Simulation summary

gallium aluminum silicide GaAl14Si (space group Amm2)
functional: r²SCAN
absorption of a small sphere in water (400 to 700 nm): 2.1 μm²/μm³
absorption of a small sphere in water (700 to 1350 nm): 0.63 μm²/μm³

zinc sulfide Zn2S3 (space group P21)
functional: r2SCAN+rVV10
net magnetic moment: 0.00 μB per atom

indium phosphide/Hg0.0625Mg0.9375S0.6875Te0.3125 heterojunction, coherently strained to (110)-oriented InP
functional: HSE06 + spin-orbit coupling
hole barrier from the first layer into the second: 0.603 eV
calculated first layer's gap: 1.38 eV
calculated second layer's gap: 2.55 eV

Sc2RuNi (space group P4/mmm)
functional: HSE
lowest optical phonon at the zone centre (negative if imaginary): 145.2 cm⁻¹